Calculated properties

Task: estimate the r²SCAN with spin–orbit coupling result for Hg2CdS3 (Cmc21, #36) (remark: The undoped crystal's own electrons and holes change the coefficient by 10 μV/K or more up to 10¹⁸ per cm³ at 600 K and up to 10¹⁹ at 900 K, and the second set's often at heavier doping and lower temperature too. Those values, of which some even have their sign reversed, hang on the gap, and on giving electrons and holes the same relaxation time. r2SCAN usually makes a gap too narrow. HSE06 gives these bands a gap of 1.02 eV).
Answer: undoped Seebeck coefficient (a, 300 K) -605 μV/K, undoped Seebeck coefficient (a, 600 K) -292 μV/K, undoped Seebeck coefficient (a, 900 K) -191 μV/K, undoped Seebeck coefficient (b, 300 K) -604 μV/K, undoped Seebeck coefficient (b, 600 K) -291 μV/K and undoped Seebeck coefficient (b, 900 K) -190 μV/K